DFT results

Within r2SCAN+U, monoclinic Sm₂MnTiO₆ (space group P2₁/c) is found to have a mean spins with what they induce (Mn) of 5 μB.
Na4NiRuO6 (space group C2) was studied in DFT (r2SCAN), where its mean spins with what they induce (Ni) equals 1.08 μB and its mean spins with what they induce (Ru) equals 2.84 μB.
ScCrO4 (space group C2221) was studied in r2SCAN+U, where its mean spins with what they induce (Cr) equals 1 μB.
Within DFT (r2SCAN), tetragonal La₂FeCoSi₂ (space group P4̄m2) is found to have a mean spins with what they induce (Fe) of 0.90 μB and a mean spins with what they induce (Co) of 0.61 μB.
cubic Nb₆CoRu (space group Pm3̄) was studied in DFT (r2SCAN), where its mean spins with what they induce (Co) equals 1.08 μB.
YCrO3 (space group R-3c) was studied in DFT (r2SCAN), where its mean spins with what they induce (Cr) equals 2.93 μB.
orthorhombic TbNi(SO₄)(OH)₃ (space group P2₁2₁2₁) was studied in r2SCAN+U, where its mean spins with what they induce (Ni) equals 2 μB.
SrAgF4 (space group C2/m) was studied in DFT (r2SCAN), where its mean spins with what they induce (Ag) equals 1 μB.